Formula  Space group  Case  Functional  Remark  Result
Sc<sub>3</sub>O<sub>3</sub>(PO<sub>4</sub>)  R3m, rhombohedral  -  r2SCAN  -  modulus of elasticity in shear 37.0 GPa; Young modulus 101 GPa; Poisson's ratio σ 0.37; mass density 3.20 g/cm^3; bulk modulus 121 GPa; universal anisotropy factor A<sub>U</sub> 1.3
CdZn<sub>4</sub>Se<sub>5</sub>  R3m, rhombohedral  point defect F<sub>Se</sub>, 3a site (0, 0, 0.64), most favorable growth conditions for the defect  r²SCAN with HSE06 band edges  further charges may be stable  energy of formation for net charge +1 with the electron chemical potential at the VBM -0.48 eV; energy of formation for net charge -1 with the electron chemical potential at the VBM 1.79 eV
Ge<sub>5</sub>TeSe<sub>4</sub>  C2/m, monoclinic  -  r2SCAN  -  B/G 1.19; compressional wave velocity 4.39 km/s; transverse sound velocity 2.76 km/s; v<sub>m</sub> 3.04 km/s; Debye characteristic temperature 317 K; minimum phonon thermal conductivity 0.68 W/(m K)
ZrNbMn<sub>2</sub>  P4/mmm, tetragonal  -  r2SCAN  -  enthalpy of formation 0.03 eV atom⁻¹
SbOSe  C2, monoclinic  at T = 300 K  r²SCAN+rVV10  -  single-grain lattice thermal conductivity κ<sub>l</sub> (a axis, 100 nm grain) 1.4 W/(m K); lattice contribution to the thermal conductivity along b within one grain of size 100 nm 2.6 W/(m K); c-axis κ<sub>ph</sub> within one 100 nm crystallite 0.98 W/(m K)
Ba<sub>3</sub>GeP<sub>4</sub>  Pnma, orthorhombic  -  r²SCAN+rVV10 shifted to the HSE06 gap  -  calculated offset of the absorption onset above the band gap 0.12 eV; E<sub>onset</sub> (direct absorption, α = 10/μm) 1.37 eV; direct-transition absorption coefficient α(589 nm) 25 per μm; ideal solar cell efficiency for a 0.5 μm thick absorber with direct absorption only 28.9 %
interstitial hydrogen atom at the interface of AlAs grown on (001)-oriented GaAs  -  incorporated dose: 1.56x10^14 at/cm2  HSE06  a nearly equal site gives another shift  E(solute at interface) − E(solute in bulk GaAs) -0.10 eV; E(solute at interface) − E(solute in bulk AlAs) 0.03 eV; partition energy in AlAs relative to GaAs -0.12 eV; band offset shift (AlAs − GaAs) -0.09 eV
Sr<sub>4</sub>AgSn<sub>8</sub>  Pmm2, orthorhombic  -  r2SCAN  -  density of states at the Fermi energy including spin-orbit interaction 0.52 per eV per atom
NbFeSb  F-43m, cubic  -2% (001) biaxial strain  PET-MAD-S 1.6 (machine-learned potential)  -  mean atomic volume 16.9 Å^3/atom
Pd<sub>3</sub>In<sub>2</sub>Sb<sub>2</sub>  P2<sub>1</sub>/c, monoclinic  -  r2SCAN  -  mean atomic volume 21.9 Å^3/atom
Nb<sub>5</sub>In<sub>2</sub>  C2/m, monoclinic  -  r2SCAN  -  mean ε2 over 800–2500 nm (interband only, no Drude term) 48
Ag<sub>2</sub>InAlO<sub>4</sub>  R-3m, rhombohedral  -  r2SCAN  -  net magnetic moment μ 0.00 Bohr magnetons per atom
Zr<sub>8</sub>Pd<sub>3</sub>Cu  P4/mmm, tetragonal  -  r2SCAN  -  Zr 4d PDOS per atom integrated over occupied states 3.1; DOS-weighted average of E − E<sub>F</sub> over occupied Zr 4d states -1.66 eV; Pd 4d PDOS per atom integrated over occupied states 9.2; DOS-weighted average of E − E<sub>F</sub> over occupied Pd 4d states -3.81 eV; Cu 3d PDOS per atom integrated over occupied states 9.7; DOS-weighted average of E − E<sub>F</sub> over occupied Cu 3d states -3.28 eV
Fe<sub>2</sub>NiRh  Cmmm, orthorhombic  -  r²SCAN+SOC  -  orbital moment per Ni atom (M ∥ a) 0.050 μ_B; Ni orbital moment for magnetization along the c axis 0.045 μ_B
Fr2NbNiS4  Fddd  -  r²SCAN+rVV10  -  principal EFG component V<sub>zz</sub> at the Fr site -8.68 ×10²¹ V/m²; asymmetry parameter η of the Fr EFG tensor 0.73; principal EFG component V<sub>zz</sub> at the Ni site -17.3 ×10²¹ V/m²; asymmetry parameter η of the Ni EFG tensor 0.17; magnitude of C<sub>Q</sub>(Ni) 67.7 MHz; maximum nickel nuclear quadrupole resonance (NQR) frequency 34.0 MHz
Hf<sub>2</sub>Cr<sub>3</sub>Mn  R-3m, rhombohedral  -  PET-OMat-S (machine-learned potential)  -  elastic stiffness coefficient c<sub>44</sub> 64.73 GPa; Hill-averaged Poisson ratio 0.347; longitudinal acoustic velocity (polycrystalline average) 5.018 km/s; polycrystalline shear wave velocity 2.426 km/s; Debye temperature (elastic) 331.9 K